Formula, Symmetry, Functional, Result
CdSe, Cmc21, LDA, cell volume (8 atoms) 215.4 Å³
Ca2Ag, I4/mmm, MACE-MPA-0 (machine-learned potential), volume of the unit cell 188.3 Å³; number of atoms in the cell 6
Co4Ga3Sn, P4/mmm, PBEsol, unit cell volume 98.31 Å³; number of atoms in the cell 8
Co2PdNi, I-4m2, EAM (force field), volume of the unit cell 97.48 Å³; number of atoms in the cell 8; volume per atom 12.18 Å³
Nb3P2Te2, R-3m, r2SCAN+rVV10, unit cell volume (hexagonal axes) 434.9 Å³; number of formula units Z 3
Au3AsSe4, P-43m, PET-MAD-S 1.6 (machine-learned potential), volume of the unit cell (8 atoms) 177.7 Å³; volume per atom 22.21 Å³
LaNiSi, I4_1md, OFR2, volume of the unit cell 239.2 Å³; number of formula units Z 4; volume per atom 19.94 Å³
MgBi2TiO6, R-3, PBEsol, "unit cell volume (hexagonal axes, Z = 3) 366.6 Å³; volume per atom 12.22 Å³"
Co4Ir2Ni3, C2/m, r2SCAN, volume of the unit cell (18 atoms) 210.4 Å³; volume per atom 11.69 Å³
Mg4NiRhPt2Sb4, I222, PET-OMat-S (machine-learned potential), unit cell volume 483.2 Å³; number of formula units Z 2
scheelite-type CaMoO4, I4_1/a, PBE, cell volume (Z = 4) 322.8 Å³; volume per atom 13.45 Å³
Ta2WAl, P4/mmm, PET-MAD-S 1.6 (machine-learned potential), unit-cell volume (4 atoms) 66.63 Å³